First-principles data

| Compound | Space group | System | Functional | Result |
|---|---|---|---|---|
| rhombohedral KPrS2(10-14)/tetragonal SnO2(101) interface | - | - | r2SCAN+rVV10 | work of separation 0.95 J/m²; shortest distance across 2.40 Å; interface dipole -1.72 eV |
| pyrite-type CdSe2 | - | - | G0W0@r2SCAN (with r2SCAN's spin-orbit coupling added) | theoretical least direct gap by G0W0 with spin-orbit coupling 1.85 eV; theoretical excess of the least direct gap over the band gap by G0W0 with spin-orbit coupling 0.24 eV |
| ScMgAg3 | Cmcm | - | r²SCAN | mean Bader basin volume (Sc) 11.7 Å³; mean Bader basin volume (Mg) 6.3 Å³; mean Bader basin volume (Ag) 24.7 Å³ |
| ordered Ba0.5Ca0.5MgGe | P-3m1 | - | r²SCAN | quadrupole coupling size (Ca) 0.250 MHz; highest NQR line (Ca) 0.054 MHz; field gradient Vzz (Mg) 1.92 ×10²¹ V/m²; field gradient's asymmetry (Mg) 0.00; quadrupole coupling size (Mg) 9.23 MHz; highest NQR line (Mg) 2.77 MHz |
| MgCd2Te3 | Cc | Al on Mg's site | r2SCAN+rVV10 with HSE06 band edges | transition level above valence band (+1/0) 2.12 eV; transition level below conduction band (+1/0) 0.02 eV |
| C2H2KN5O2 | P21/c | - | r2SCAN+rVV10 | energy above hull 560 meV/atom; cohesive energy 4.38 eV/atom; density 1.94 g/cm³ |
| calcium titanium oxide (CaTiO3) | P4/mbm | - | GGA-PBEsol | hole mass (harmonic mean over directions) 1.103 m_e; median energy of the optical transitions 5.532 eV |
| In2Ga2PAs3 | P3m1 | - | PBEsol+D3(BJ) | lowest optical phonon at the zone centre (negative if imaginary) 36.27 cm⁻¹ |
| WTeSe | P-3m1 | - | r2SCAN's bands fitted to HSE06's (with spin-orbit coupling) | band gap of the bands used, in HSE06 with spin-orbit coupling 1.09 eV |
| Sc3AuZn2 | P4/mmm | - | r²SCAN | nearest neighbours (Sc–Zn) 2.86 Å; nearest neighbours (Sc–Au) 2.92 Å |
| orthorhombic MgSiN2 | Pna21 | - | derived from diffusion Monte Carlo on cohesion (with LDA's fixed nodes) and from the RPA on formation and cohesion (on r2SCAN's orbitals) | shortfall of the RPA's cohesive energy 0.18 eV per atom |
| Na2NpI6 | R-3 | - | r2SCAN+rVV10 | magnetic moment 0.0 μB per atom |
| ordered ScHf0.5Zr0.5As2 | P2/m | - | r²SCAN | interband ε2 (0.5 eV) 9.6; interband ε2 (0.75 eV) 9.4; interband ε2 (1 eV) 7.4; interband ε2 (1.25 eV) 7.1; interband ε2 (1.5 eV) 7.3; interband ε2 (2 eV) 8.9 |
| scandium sesquiselenide (Sc2Se3) | C2/c | (10-1) surface, Sc2Se3 termination above Sc2Se3 | r²SCAN | filled surface states above valence top 0.11 eV; tensile surface stress averaged over directions 1.4 N/m |
| Ta3GeC | Cmcm | (130) surface | RPBE | adsorption energy of N by RPBE -1.54 eV |
| BaCuSbSe3 | Pbam | - | r2SCAN+rVV10 | field gradient Vzz (Cu) 2.10 ×10²¹ V/m²; field gradient's asymmetry (Cu) 0.50; quadrupole coupling size (Cu) 11.2 MHz; highest NQR line (Cu) 5.82 MHz |